Computed values

At the PBEsol level, RuCu2Pt2Pd4 in Imm2 (remark: another spin order may be lower) shows a total magnetic moment per formula unit of 2.54 μB. According to r2SCAN, Ti8N7 in P4332 has a total magnetic moment per formula unit of 0.00 μB. At the r2SCAN level, Cd4Al6O12Te in I-43m shows a total magnetic moment per formula unit of 0.00 μB. According to PBEsol+U, ZrMn2O6 in P-31m (remark: not the ground state) has a total magnetic moment per formula unit of 6.00 μB. According to r2SCAN+rVV10, NaRh2P2 in #62 has a total magnetic moment per formula unit of 0.00 μB. At the PBEsol level, Ti2Tc in I4/mmm shows a total magnetic moment per formula unit of 0.00 μB. At the r2SCAN level, Ti2Al in #65 shows a total magnetic moment per formula unit of 1.57 μB. According to PBE, NiBe2Al in #225 has a total magnetic moment per formula unit of 0.00 μB.